DFT results

compound, space group, case, theory, root-mean-square displacement of Au along one axis at 298 K by r2SCAN [Å]
LaAu2Si2, I4/mmm, element: Au, "r2SCAN, harmonic", 0.102